First-principles data

AsS3Sc8Se4 (#166) was studied in r2SCAN meta-GGA, where its CIELAB lightness equals 64, its redness (a*) equals 17, its CIELAB b* equals 29 and its C*ab equals 34.

Co2MoTi (#119) (10 GPa) was studied in r2SCAN-L, where its calculated energy band gap equals 0.00 eV.